{"formula": "cubic Fe3As", "sg": "#223", "xc": "PBEsol+DMFT", "γel [mJ/(mol K²)]": 81.96}
{"formula": "orthorhombic SnNiPt3Pd3", "sg": "#38", "xc": "PBEsol+DMFT", "γel [mJ/(mol K²)]": 27.896}